| compound | method | remark | vibrational entropy S_vib at 300 K [k_B per atom] | zero-point vibrational energy (ZPVE) [meV/atom] |
|---|---|---|---|---|
| Ge₀.₁₇Te₀.₈₃ glass | r2SCAN+rVV10 | a learned potential made the glass | 5.98 | 18.2 |